Calculated properties

AgCu2Sn [I-4m2], on the lattice of AgCu2Al by r²SCAN → resistivity from phonons at 300 K (in the basal plane) 3.892 μΩ cm, resistivity from phonons at 300 K (along c) 3.894 μΩ cm, electron-phonon coupling constant λ 0.198, electrons' mean free path at 300 K 26.19 nm
MoTa2VC3 [R3m] by r²SCAN → resistivity from phonons at 300 K (in the basal plane) 57.17 μΩ cm, resistivity from phonons at 300 K (along c) 100.6 μΩ cm, electron-phonon coupling constant λ 0.740, electrons' mean free path at 300 K 2.564 nm
titanium nitride, -1.2% biaxial strain in the (111) plane by r²SCAN → resistivity from phonons at 300 K (in the basal plane) 15.02 μΩ cm, resistivity from phonons at 300 K (along c) 15.70 μΩ cm, electron-phonon coupling constant λ 0.723, electrons' mean free path at 300 K 4.060 nm; vs experiment: unstrained TiN (Fm-3m): resistivity = 21.7 μΩ cm (bulk); unstrained TiN (face-centred cubic, Fm-3m): resistivity = 25 μΩ cm (298 K)
CuSiP2 [P-4m2] by r²SCAN → resistivity from phonons at 300 K (in the basal plane) 21.25 μΩ cm, resistivity from phonons at 300 K (along c) 48.92 μΩ cm, electron-phonon coupling constant λ 0.323, electrons' mean free path at 300 K 8.315 nm
WMo [P42/mmc] by GGA-PBEsol → resistivity from phonons at 300 K (in the basal plane) 17.77 μΩ cm, resistivity from phonons at 300 K (along c) 17.78 μΩ cm, electron-phonon coupling constant λ 0.351, electrons' mean free path at 300 K 7.602 nm
Ta3Ru [P4/mmm] by r²SCAN → resistivity from phonons at 300 K (in the basal plane) 6.946 μΩ cm, resistivity from phonons at 300 K (along c) 12.29 μΩ cm, electron-phonon coupling constant λ 0.203, electrons' mean free path at 300 K 17.20 nm
TaVSi2As2 [P4mm] by GGA-PBEsol (remark: doubtful) → resistivity from phonons at 300 K (in the basal plane) 48.89 μΩ cm, resistivity from phonons at 300 K (along c) 47.69 μΩ cm, electron-phonon coupling constant λ 0.194, electrons' mean free path at 300 K 9.329 nm
Ag3Zn [I4/mmm] by GGA-PBEsol → resistivity from phonons at 300 K (in the basal plane) 3.865 μΩ cm, resistivity from phonons at 300 K (along c) 3.978 μΩ cm, electron-phonon coupling constant λ 0.264, electrons' mean free path at 300 K 21.71 nm
BaPdInAl [R3m] by r²SCAN → resistivity from phonons at 300 K (in the basal plane) 43.71 μΩ cm, resistivity from phonons at 300 K (along c) 172.5 μΩ cm, electron-phonon coupling constant λ 1.007, electrons' mean free path at 300 K 3.394 nm
Cd5Ag [P-6m2] by r²SCAN → resistivity from phonons at 300 K (in the basal plane) 7.114 μΩ cm, resistivity from phonons at 300 K (along c) 6.746 μΩ cm, electron-phonon coupling constant λ 0.283, electrons' mean free path at 300 K 21.84 nm
ZrAlC2 [P4/mmm] by r²SCAN → resistivity from phonons at 300 K (in the basal plane) 47.21 μΩ cm, resistivity from phonons at 300 K (along c) 16.35 μΩ cm, electron-phonon coupling constant λ 0.995, electrons' mean free path at 300 K 3.573 nm
Ti2HfMo2 [R-3m], on the lattice of Ti2TaMo2 by r²SCAN → resistivity from phonons at 300 K (in the basal plane) 67.39 μΩ cm, resistivity from phonons at 300 K (along c) 34.26 μΩ cm, electron-phonon coupling constant λ 0.802, electrons' mean free path at 300 K 2.252 nm